| Compound | Space group | Functional | Computed smallest valence-to-conduction band separation at the same k-point [eV] |
|---|---|---|---|
| GaPN2 | I-42d, No. 122 | HSE06 | 2.33 |
| lanthanum oxyfluoride | P-43m, No. 215 | HSE06 | 6.49 |